Calculations on MoNb2TaTi [P2_1/m] with DFT-r2SCAN yield an interband ε2 (3 eV) of 20 and an interband ε2 (5 eV) of 16. Calculations on Sc2HfIr [Cmcm] with DFT-r2SCAN yield an interband ε2 (0.5 eV) of 51, an interband ε2 (0.75 eV) of 43, an interband ε2 (1 eV) of 39, an interband ε2 (1.25 eV) of 30, an interband ε2 (1.5 eV) of 25 and an interband ε2 (2 eV) of 18.